Computed values

crystal; space group; theory; result
Pb4SnSe2Te3; Imm2; DFT-r2SCAN; volume of the unit cell (20 atoms) 645.8 Å³
Ta2Mn3Au; P63/mmc; DFT-PBEsol; "unit cell volume 164.5 Å³; number of atoms in the cell 12"
Ti3TaN; Pm-3m; HISS+SOC; "unit cell volume 71.20 Å³; number of atoms in the cell 5; volume per atom 14.24 Å³"
SiC; R-3m; DFT-PBE; "cell volume (hexagonal axes) 637.8 Å³; number of formula units Z 30"